Simulation summary

According to r2SCAN+U, TiO2(H) has a Γ_4ph/Γ_total of heat-carrying phonons at 300 K (r2SCAN+U, BTE) of 12.6 %.